First-principles data

rhombohedral GaPSZn in R3m, #160 by PET-OMAD-S (machine-learned potential) -> unit cell volume (hexagonal axes, 12 atoms) 236.8 Å³, volume per atom 19.73 Å³
tetragonal Mg₄Ni in P4/nbm, #125 by DFT-r2SCAN -> unit cell volume 202.7 Å³, number of formula units Z 2
trigonal AuCuGe₂Sc₂ in P3m1, #156 by DFT-r2SCAN -> unit cell volume (Z = 1) 105.2 Å³
TiCr2AlC2 in P63/mmc by DFT-PBEsol -> unit cell volume 126.9 Å³, number of atoms in the cell 12
hexagonal GaInTe₂ in P-6m2, #187 by PET-OMAD-S+D3(BJ) (machine-learned potential) -> unit cell volume 241.4 Å³, number of formula units Z 2
monoclinic CsH₄O₈P₂Rb in Pm, #6 by MACE-MPA-0 (machine-learned potential) -> unit cell volume 237.2 Å³, number of formula units Z 1
Ru2PtCuAl2 in Cmmm by DFT-PBEsol -> unit cell volume (Z = 2) 157.9 Å³
monoclinic Hf₃S₂Se₈Zr₂ in Cm, #8 by rVV10 -> unit cell volume (30 atoms) 759.8 Å³, volume per atom 25.33 Å³
orthorhombic PrPt in Pnma, #62 by OFR2 -> unit cell volume (8 atoms) 191.2 Å³, volume per atom 23.90 Å³
tetragonal Au₂BCIn₂Ni₄ in I4/mmm, #139 by DFT-HSE06 -> unit cell volume 265.7 Å³, number of atoms in the cell 20, volume per atom 13.29 Å³
orthorhombic CuGe₆Y₂ in Amm2, #38 by PET-OMAD-S (machine-learned potential) -> unit cell volume 340.5 Å³, number of atoms in the cell 18, volume per atom 18.92 Å³
orthorhombic O₃Sr₂Y in Immm, #71 by DFT-r2SCAN -> unit cell volume 189.0 Å³, number of atoms in the cell 12, volume per atom 15.75 Å³
orthorhombic Ir₃Pd₂RuSi₃ in Amm2, #38 by PET-OMat-S (machine-learned potential) -> unit cell volume 258.9 Å³, number of atoms in the cell 18
SrCu2Si2 in I4/mmm by DFT-r2SCAN -> unit cell volume (10 atoms) 172.5 Å³, volume per atom 17.25 Å³
monoclinic Al₂BIn₂P₅ in Cm, #8 by DFT-r2SCAN -> unit cell volume 406.0 Å³, number of atoms in the cell 20, volume per atom 20.30 Å³
TaTiSi in P-62m by DFT-r2SCAN -> unit cell volume (Z = 3) 140.8 Å³
LiAlSi7C8 in Cm by r²SCAN+rVV10 -> unit cell volume 345.4 Å³, number of formula units Z 2, volume per atom 10.16 Å³
cubic Au₃Pd in Fm-3m, #225 by PET-MAD-S 1.6 (machine-learned potential) -> unit cell volume 274.5 Å³, number of atoms in the cell 16
B1 tantalum(IV) carbide by DFT (LDA) -> unit cell volume (8 atoms) 85.99 Å³
orthorhombic BaS₆Sr₃ in Imm2, #44 by DFT-r2SCAN -> unit cell volume 528.5 Å³, number of atoms in the cell 20, volume per atom 26.42 Å³
BiNbO4 in Cmmm by DFT-PBEsol -> unit cell volume 168.1 Å³, number of formula units Z 2
cubic AsPdS in P2₁3, #198 by DFT-PBEsol -> unit cell volume 208.0 Å³, number of formula units Z 4
columbium by DFT-r2SCAN -> unit cell volume (2 atoms) 36.09 Å³
monoclinic Bi₆S₂Se₄Te₃ in C2/m, #12 by rev-vdW-DF2 -> unit cell volume 907.9 Å³, number of formula units Z 2
tetragonal Ge₃Ni₁₂V in P4/mmm, #123 by DFT-r2SCAN -> unit cell volume (16 atoms) 175.7 Å³
trigonal CdI₆RhTl in P312, #149 by r²SCAN+D3(BJ)-ATM+SOC -> unit cell volume 344.0 Å³, number of atoms in the cell 9
orthorhombic Ir₂ZnZr₂ in Immm, #71 by DFT-r2SCAN -> unit cell volume 178.8 Å³, number of atoms in the cell 10, volume per atom 17.88 Å³
infinite-layer barium cuprate by DFT-r2SCAN -> unit cell volume 60.29 Å³, number of formula units Z 1, volume per atom 15.07 Å³
In2Ga3P3Te3 in Pmm2 by MACE-MPA-0 (machine-learned potential) -> unit cell volume 302.2 Å³, number of formula units Z 1
orthorhombic Ba₃O₉Ti₂Zr in Cmmm, #65 by DFT-PBE -> unit cell volume (30 atoms) 411.3 Å³
trigonal In₃NbS₆ in P3m1, #156 by r²SCAN+rVV10 -> unit cell volume (Z = 4) 892.8 Å³
cubic lead(II) titanate in Pm-3m, #221 by DFT-PBE -> unit cell volume (5 atoms) 62.41 Å³